Calculated properties

Crystal	Space group	Method	Remark	B/G ratio	Longitudinal acoustic velocity [km/s]	Shear-wave speed c_s [km/s]	Average speed of sound [km/s]	Debye characteristic temperature [K]	Lower limit of lattice thermal conductivity [W/mK]
Ag5AsS5	C2/m	r2SCAN	metallic, and in good metals electrons carry most of the heat	2.80	3.74	1.84	2.07	229	0.57
Ba3Zn2Bi4	C2/m	r2SCAN+rVV10	metallic, and in good metals electrons carry most of the heat	1.76	2.82	1.60	1.78	163	0.31
C7H8MnO7	P3221	r2SCAN+rVV10	-	2.98	5.19	2.50	2.81	376	1.1
SrCaZn	P4/nmm	r2SCAN	metallic, and in good metals electrons carry most of the heat	1.57	3.60	2.11	2.34	216	0.42
CaTi3O7	Pnma	r2SCAN	-	1.17	5.48	3.46	3.81	479	1.2
AgIn5S8	F-43m	r2SCAN	-	3.26	4.60	2.15	2.42	253	0.61
HfVW	Imma	r2SCAN	metallic, and in good metals electrons carry most of the heat	3.56	4.47	2.02	2.28	264	0.71
CuInTeS	R3m	r2SCAN+rVV10	metallic, and in good metals electrons carry most of the heat	3.56	3.90	1.76	1.99	201	0.48
Ca2Pt2Au	C2/c	r2SCAN	metallic, and in good metals electrons carry most of the heat	2.83	3.46	1.70	1.91	205	0.50
MoMnNi6	P4/mmm	r2SCAN	metallic, and in good metals electrons carry most of the heat	2.04	6.23	3.39	3.78	500	1.4
Ag2CdGeTeSe3	Cm	r2SCAN+rVV10	-	3.60	3.32	1.49	1.69	167	0.39
Ti6In2O	Fm-3m	r2SCAN	-	2.31	5.91	3.10	3.46	409	1.1
V4Cr3Co	Pmmm	r2SCAN	metallic, and in good metals electrons carry most of the heat	1.58	5.98	3.50	3.88	499	1.3
Mg2NiCuGa4	Amm2	r2SCAN	metallic, and in good metals electrons carry most of the heat	1.87	5.09	2.85	3.17	378	0.96
RuCu4Zn5	Pmmm	r2SCAN	metallic, and in good metals electrons carry most of the heat	3.40	4.75	2.18	2.46	314	0.93
La3ZnSi2	Pnma	r2SCAN	metallic, and in good metals electrons carry most of the heat	1.66	4.11	2.38	2.64	263	0.55
La5Ru3Zn2	I213	r2SCAN	metallic, and in good metals electrons carry most of the heat	3.84	3.55	1.56	1.76	182	0.45
LaGaN	R-3m	r2SCAN	metallic, and in good metals electrons carry most of the heat	1.83	5.08	2.86	3.18	353	0.84
La2MnGaO6	P21/c	r2SCAN+U	-	2.02	6.25	3.41	3.80	493	1.4
Sr2ZnGe3	P63/mmc	r2SCAN	metallic, and in good metals electrons carry most of the heat	1.44	4.41	2.65	2.93	299	0.63
Tl2PdSe2	Pbam	r2SCAN+rVV10	-	3.89	2.56	1.12	1.27	128	0.31
TiVO4	C2/m	r2SCAN+U	-	2.82	8.25	4.05	4.54	595	1.8
Ti6Ni2N	C2/m	r2SCAN	metallic, and in good metals electrons carry most of the heat	2.59	6.56	3.31	3.71	458	1.3
ScMg6Ag	P4/mmm	r2SCAN	metallic, and in good metals electrons carry most of the heat	1.68	5.42	3.13	3.47	373	0.85
LaRh5P2	Immm	r2SCAN	metallic, and in good metals electrons carry most of the heat	2.75	5.47	2.71	3.04	361	0.96
C6H8CdClO3P	C2/c	r2SCAN+rVV10	-	2.60	3.97	2.00	2.25	304	0.92
Ca2Ir3PdGa4	P-4m2	r2SCAN	metallic, and in good metals electrons carry most of the heat	3.79	4.23	1.87	2.11	239	0.64
Cu4Au3Zn	Immm	r2SCAN	metallic, and in good metals electrons carry most of the heat	3.67	3.93	1.76	1.98	245	0.71
Sr3MnSb2O9	P-3m1	r2SCAN+U	-	1.95	6.45	3.56	3.96	500	1.4
Fe5Co4Ge	C2/m	r2SCAN	metallic, and in good metals electrons carry most of the heat	1.70	6.25	3.59	3.99	526	1.5
Fe5CoRh2	I4/mmm	r2SCAN	metallic, and in good metals electrons carry most of the heat	1.87	6.26	3.50	3.89	499	1.4
chalconatronite (Na2Cu(CO3)2·3H2O)	-	r2SCAN+rVV10	-	2.79	4.88	2.40	2.70	375	1.2